Computed values

crystal  space group  theory  remark  result
Ti₂InN MAX phase  -  DFT (r2SCAN)  -  unit cell volume 114.4 Å³; number of atoms in the cell 8
V₂Mo₂O₁₁  #5  r2SCAN+rVV10  -  conventional cell volume (Z = 2) 396.0 Å³
GaAl3B2N6  Cm  DFT (PBE)  -  cell volume V 240.5 Å³; number of atoms in the cell 24
CsTlSiCl5Br  Imm2  DFT (LDA)  -  volume of the conventional unit cell 450.8 Å³; number of formula units Z 2; volume per atom 25.05 Å³
Mg2AlTaO6  P4/mmm  DFT (PBE)  -  unit cell volume 114.2 Å³; number of formula units Z 1
Pd  #166  MEAM (force field)  -  conventional cell volume (hexagonal axes, 9 atoms) 132.5 Å³
VZrCN  #160  DFT (PBEsol)  -  unit-cell volume (hexagonal axes) 124.6 Å³; number of formula units Z 3
Li₃Cd₄VS₈  #81  DFT (r2SCAN)  -  conventional cell volume (Z = 1) 367.4 Å³
Ca₂Ni₃O₈  #12  DFT (PBEsol)  -  unit cell volume (26 atoms) 286.7 Å³
TiGeSb  #129  DFT (r2SCAN)  -  cell volume V (6 atoms) 112.9 Å³
Sn₃CdSSe₃  #160  DFT (r2SCAN)  -  unit-cell volume (hexagonal axes) 621.7 Å³; number of formula units Z 3; volume per atom 25.91 Å³
Ti6CoSe2  P-62m  DFT (PBEsol)  -  unit cell volume (9 atoms) 135.1 Å³
CrZrNbN₃  #107  DFT (LDA)  -  volume of the unit cell 122.9 Å³; number of atoms in the cell 12; volume per atom 10.24 Å³
Mg₂ZnN₂  #12  MACE-MPA-0 (machine-learned potential)  doubtful: it relaxed to a cell whose proportions differ from the given one's by over 8%  cell volume 261.3 Å³; number of atoms in the cell 20
KHgSb  P63/mmc  SevenNet-l3i5+D3(BJ) (machine-learned potential)  doubtful: it relaxed to a cell whose proportions differ from the given one's by over 8%  cell volume 193.8 Å³; number of atoms in the cell 6; volume per atom 32.30 Å³
NiRu₃GeSi  #31  DFT (PBEsol)  -  unit cell volume 152.6 Å³; number of formula units Z 2